Calculated properties

When Mg8PdZn3 (P2) is calculated with DFT-r2SCAN, the mean Bader atomic volume of magnesium is 9.4 Å3, the mean Bader atomic volume of palladium is 43.7 Å3 and the mean Bader atomic volume of zinc is 36.9 Å3.
We ran DFT-r2SCAN on rhombohedral Zn2Ni3Ti2 (#166) and found that its mean Bader atomic volume of titanium is 10.0 Å3, its mean Bader atomic volume of nickel is 14.7 Å3 and its mean Bader atomic volume of zinc is 14.8 Å3.
We ran DFT-r2SCAN on rhombohedral Mo3V2 (#166) and found that its mean Bader atomic volume of vanadium is 10.9 Å3 and its mean Bader atomic volume of molybdenum is 17.0 Å3.
When V5CAs3 (P63/mcm) is calculated with DFT-r2SCAN, the mean Bader atomic volume of vanadium is 9.7 Å3, the mean Bader atomic volume of carbon is 10.1 Å3 and the mean Bader atomic volume of arsenic is 18.8 Å3.
We ran DFT-r2SCAN on tetragonal RhMnZrHf (#99) and found that its mean Bader atomic volume of hafnium is 13.8 Å3, its mean Bader atomic volume of zirconium is 13.8 Å3, its mean Bader atomic volume of manganese is 17.2 Å3 and its mean Bader atomic volume of rhodium is 21.2 Å3.
We ran r²SCAN+U on monoclinic KNpO11N3 (#15) and found that its mean Bader atomic volume of potassium is 21.0 Å3, its mean Bader atomic volume of neptunium is 14.5 Å3, its mean Bader atomic volume of nitrogen is 6.1 Å3 and its mean Bader atomic volume of oxygen is 15.7 Å3.
When rhombohedral Ir3SrGe7 (#167) is calculated with DFT-r2SCAN, the mean Bader atomic volume of strontium is 16.0 Å3, the mean Bader atomic volume of iridium is 21.1 Å3 and the mean Bader atomic volume of germanium is 15.8 Å3.
We ran DFT-r2SCAN on Zr2Ta4C3P3 (C2/c) and found that its mean Bader atomic volume of zirconium is 11.8 Å3, its mean Bader atomic volume of tantalum is 12.5 Å3, its mean Bader atomic volume of carbon is 12.6 Å3 and its mean Bader atomic volume of phosphorus is 19.4 Å3.